Calculated properties

Pt6B (C2/c) / r²SCAN / mass density 19.50 g cm⁻³ / decomposition energy ΔEd (compound minus competing phases) 40 meV per atom / cohesive energy per atom 5.85 eV atom⁻¹ / density of states at the Fermi energy 0.96 per eV per atom